InCuSn [F-43m, cubic] was studied in r²SCAN, where its unit cell volume equals 256.2 Å³ and its number of atoms in the cell equals 12. HfTaNi6 [P-6m2] was studied in GGA-PBEsol, where its unit cell volume equals 96.88 Å³ and its number of atoms in the cell equals 8. Within rVV10, TiSn2NbS8 [P3m1, trigonal] is found to have a unit cell volume of 260.8 Å³ and a number of atoms in the cell of 12. Within HSE06, Sr2Li2HfSe5 [C2/m, monoclinic] is found to have a unit cell volume of 489.9 Å³ and a number of formula units Z of 2. zinc-blende SnGe was studied in LDA, where its unit cell volume equals 221.1 Å³, its number of atoms in the cell equals 8 and its volume per atom equals 27.63 Å³. Within r²SCAN, barium tetragermanate [P-6c2, hexagonal] is found to have a unit cell volume (Z = 2) of 397.0 Å³ and a volume per atom of 14.18 Å³. Within PET-OMat-S (machine-learned potential), MoRu2 [I4/mmm, tetragonal] is found to have a unit cell volume (6 atoms) of 86.94 Å³ and a volume per atom of 14.49 Å³. PrNiSi [I41md] was studied in r²SCAN, where its unit cell volume equals 238.0 Å³ and its number of atoms in the cell equals 12. Within r²SCAN, Tb5Mg24 [I-43m] is found to have a unit cell volume (58 atoms) of 1419 Å³. Within r²SCAN, MgCd2InPd6Si2 [R3m, rhombohedral] is found to have a unit cell volume (hexagonal axes) of 590.3 Å³ and a number of atoms in the cell of 36. NiI3 [C2/m, monoclinic] was studied in r2SCAN+U+rVV10, where its unit cell volume (Z = 4) equals 507.4 Å³ and its volume per atom equals 31.71 Å³. CdZnSeTe [R3m, rhombohedral] was studied in Stillinger-Weber (force field), where its unit cell volume (hexagonal axes) equals 336.9 Å³ and its number of atoms in the cell equals 12.